Formula  Symmetry  Method  Remark  Total magnetic moment per formula unit [μB]
monoclinic As2 N3 O10 Y5  #12  r2SCAN+rVV10  -  0.00
Li2(OH)I  Pnma  HSE06+D3  -  0.00
cubic Co1 O6 Pb2 U1  #225  HSE  another spin order may be lower  3.0
tetragonal B2 Br1 Co4 La3 Si2  #123  r²SCAN  -  0.00
orthorhombic Ni7 Pd5  #65  HSE  another spin order may be lower  8.11
orthorhombic Fe1 Na2 O4  #63  GGA-PBEsol  other calculations of this phase find no net moment  2.00
LiCl3  Pnma  r2SCAN+rVV10  -  0.00
Ni2SiO4  Fd-3m  r2SCAN+U  -  0.00
triclinic Bi1 Co1 F6  #2  r2SCAN+U  -  0.00
cubic Al3 Cu9 Si1  #215  r²SCAN  -  0.00
monoclinic C3 Sc3 Ta1  #12  r2SCAN+rVV10  the magnetic order is undecided  0.47
cubic As1 Os1 Te1  #216  r²SCAN  -  0.00
orthorhombic Co2 Nb1 Zr3  #42  GGA-PBE  -  0.00
monoclinic Fe2 K1 O4 Rb1  #4  r²SCAN  -  0.00
orthorhombic K1 O6 Ru1 W1  #46  r2SCAN+U  -  0.00
rhombohedral Al2 B2 Ca1 O7  #167  HSE  -  0.00
tetragonal Li1 Sc1 Si1  #129  r²SCAN  -  0.00
ZrTaC2  P63/mmc  r²SCAN  -  0.00
orthorhombic Ag3 Al4 Co2 In1  #38  HISS  another spin order may be lower  2.04
tetragonal Fe4 Ir1  #87  GGA-PBEsol  -  10.20
orthorhombic Br3 Cs1 Sr1  #62  r2SCAN+rVV10  -  0.00
CrTiF6  I4/mmm  r2SCAN+U  -  0.00
monoclinic F6 Ga1 Ta1  #13  r2SCAN+rVV10  -  0.00
triclinic Cu1 O4 Tc1  #2  r²SCAN  -  0.00